hcp Mg (P63/mmc)
functional: MEAM (force field)
volume of the conventional unit cell: 46.35 Å³
number of atoms in the cell: 2

trigonal Br$_6$CdRbY (P312)
functional: r2SCAN-L
unit-cell volume: 333.4 Å³
number of formula units Z: 1

monoclinic CdNaO$_2$Rb (C2/m)
functional: B3LYP
volume of the unit cell (20 atoms): 372.3 Å³
volume per atom: 18.61 Å³

tetragonal GeP$_4$PbZn$_2$ (I-4)
functional: DFT (PBEsol)
unit cell volume: 344.5 Å³
number of atoms in the cell: 16
volume per atom: 21.53 Å³

orthorhombic AlAs$_4$Ga$_3$ (Fmm2)
functional: DFT (PBEsol)
volume of the unit cell: 726.7 Å³
number of formula units Z: 4

tetragonal Ba$_3$S$_7$Zr$_2$ (P4$_2$/mnm)
functional: DFT (PBEsol)
unit cell volume (Z = 4): 1245 Å³

Y5Si3 (P63/mcm)
functional: vdW-DF2
cell volume V: 413.0 Å³
number of formula units Z: 2

tetragonal SbSeTa$_8$ (P4)
functional: DFT (r2SCAN)
unit-cell volume (50 atoms): 938.0 Å³
volume per atom: 18.76 Å³